Calculations on RhTe (space group P63/mmc) with DFT-r2SCAN (remark: without LO-TO splitting) yield a top zone-centre optical mode of 193 cm-1.